Simulation summary

When RhSi in Pnma is calculated with r2SCAN, the magnetic moment is 0.00 μB per formula unit. When CoNiCu in P3m1 is calculated with PBEsol (remark: other calculations of this phase find no net moment), the magnetic moment per formula unit is 2.24 μB. When Sr2CuO2Cl2 in I4/mmm is calculated with HSEsol (remark: in its own antiferromagnetic order), the magnetic moment per formula unit is 0.00 μB. When CaVO3 in P4mm is calculated with HSE06, the total magnetic moment per formula unit is 0.00 μB.